Calculated properties

r2SCAN meta-GGA predicts that Ir2NiBa [#160] has a hull distance of 65 meV/atom, a crystal binding energy relative to isolated atoms of 5.44 eV atom⁻¹, a total density of states (TDOS) at EF of 0.65 per eV per atom, a band value of the electronic specific heat coefficient of 6.12 mJ/(mol K²), a ρ of 10.65 g cm⁻³ and a heat of formation with spin-orbit effects included of -0.211 eV atom⁻¹.
r2SCAN meta-GGA predicts that PdHf2 [#139] has a minimum optical phonon frequency ω_min at the Γ point (imaginary modes negative) of 112.4 1/cm, an average linear thermal expansion coefficient at 300 K of 10.29 ppm/K, a thermodynamic Grüneisen parameter γth at 300 K of 2.082, a Cp at 300 K of 75.63 J/(mol K) and an absolute entropy at 298.15 K of 127.56 J/(mol K).
PBEsol+DMFT gives Ni3PtCo2 [#156] (biaxially strained by -3.6% in the (0001) plane) a coefficient of the T-linear term in the electronic heat capacity of 92.76 mJ/(mol K²).
r2SCAN meta-GGA predicts that AgNi4Nb [#216] has a hull distance of 70 meV/atom, a crystal binding energy relative to isolated atoms of 4.77 eV atom⁻¹, a total density of states (TDOS) at EF of 0.54 per eV per atom, a band value of the electronic specific heat coefficient of 7.56 mJ/(mol K²) and a ρ of 9.70 g cm⁻³.
r2SCAN meta-GGA gives Nb12Sn3Bi [Pmmm] a hull distance of 0.0 meV/atom, a crystal binding energy relative to isolated atoms of 5.76 eV atom⁻¹, a total density of states (TDOS) at EF of 1.31 per eV per atom, a band value of the electronic specific heat coefficient of 49.3 mJ/(mol K²), a ρ of 9.28 g cm⁻³ and a heat of formation with spin-orbit effects included of -0.174 eV atom⁻¹.
r2SCAN meta-GGA predicts that Ag4Pd3 [#12] has a hull distance of 88 meV/atom, a crystal binding energy relative to isolated atoms of 3.39 eV atom⁻¹, a total density of states (TDOS) at EF of 0.44 per eV per atom, a band value of the electronic specific heat coefficient of 7.21 mJ/(mol K²) and a ρ of 10.75 g cm⁻³.
r2SCAN meta-GGA predicts that AlWGe [#43] has a hull distance of 40 meV/atom, a crystal binding energy relative to isolated atoms of 5.20 eV atom⁻¹, a total density of states (TDOS) at EF of 0.45 per eV per atom, a band value of the electronic specific heat coefficient of 3.18 mJ/(mol K²), a ρ of 10.52 g cm⁻³ and a heat of formation with spin-orbit effects included of -0.039 eV atom⁻¹.
r2SCAN meta-GGA predicts that Ga5CoTb [#123] has a hull distance of 0.0 meV/atom, a total density of states (TDOS) at EF of 0.26 per eV per atom, a band value of the electronic specific heat coefficient of 4.27 mJ/(mol K²) and a ρ of 7.94 g cm⁻³.
r2SCAN meta-GGA gives Ga2Ba4O7 [#14] a phonon entropy Sph(50 K) of 49 J/(mol K), a phonon entropy Sph(100 K) of 135 J/(mol K), a phonon entropy Sph(200 K) of 277 J/(mol K), a phonon entropy Sph(298 K) of 381 J/(mol K), a phonon entropy Sph(600 K) of 586 J/(mol K) and a phonon entropy Sph(1000 K) of 748 J/(mol K).
r2SCAN+rVV10 predicts that CdK4Cl6 [#167] has a Cv (T = 50 K) of 113 J/(mol K), a Cv (T = 100 K) of 207 J/(mol K), a Cv (T = 200 K) of 254 J/(mol K), a Cv (T = 298 K) of 265 J/(mol K), a Cv (T = 600 K) of 272 J/(mol K) and a Cv (T = 1000 K) of 274 J/(mol K).
r2SCAN meta-GGA gives CoHfSi3 [#65] a hull distance of 35 meV/atom, a crystal binding energy relative to isolated atoms of 5.57 eV atom⁻¹, a total density of states (TDOS) at EF of 0.26 per eV per atom, a band value of the electronic specific heat coefficient of 3.05 mJ/(mol K²), a ρ of 7.32 g cm⁻³ and a heat of formation with spin-orbit effects included of -0.546 eV atom⁻¹.
PBEsol+DMFT predicts that GaAgTi [#129] has a coefficient of the T-linear term in the electronic heat capacity of 6.258 mJ/(mol K²).